Calculated properties

Crystal & Space group & Theory & Result \\
\hline
Pa$_{2}$AlC$_{2}$ (protactinium aluminum carbide) & P4/nmm & r2SCAN & cell volume 166.2 Å³; number of atoms in the cell 10 \\
BaGaAlH$_{2}$ (barium gallium aluminum hydride) & P3m1 & r2SCAN & unit-cell volume (Z = 1) 89.90 Å³ \\
Mg-Au compound Mg$_{3}$Au$_{2}$ & P4/mbm & r2SCAN & unit cell volume 190.6 Å³; number of formula units Z 2 \\
ZrWC & Fmmm & PET-MAD-S 1.6 (machine-learned potential) & unit-cell volume (24 atoms) 316.2 Å³; volume per atom 13.17 Å³ \\
YScSe2 & R3m & r2SCAN & unit cell volume (hexagonal axes, Z = 3) 267.6 Å³ \\
Tl2PbBi & P4/mmm & r2SCAN & volume of the unit cell (Z = 1) 124.5 Å³ \\
Pd$_{10}$CdGaAs$_{2}$ (palladium cadmium gallium arsenide) & Pmmm & r2SCAN & unit-cell volume 221.6 Å³; number of formula units Z 1 \\
M'-type yttrium orthotantalate & - & PBE & volume of the conventional unit cell 150.7 Å³; number of formula units Z 2 \\
C$_{14}$H$_{10}$Al$_{2}$Cl$_{4}$O$_{4}$ & P$\bar{1}$ & vdW-DF3-opt2 & conventional cell volume 437.7 Å³; number of atoms in the cell 34; volume per atom 12.87 Å³ \\
MnP-type rhodium monogermanide & - & PBE & unit-cell volume (Z = 4) 124.0 Å³ \\
Ba-Mg-Al compound Ba$_{2}$MgAl$_{2}$ & C2/m & r2SCAN & volume of the unit cell (20 atoms) 678.0 Å³; volume per atom 33.90 Å³ \\
ZrIrNiSi$_{2}$ (zirconium iridium nickel silicide) & I$\bar{4}$m2 & PBEsol & cell volume 143.4 Å³; number of formula units Z 2 \\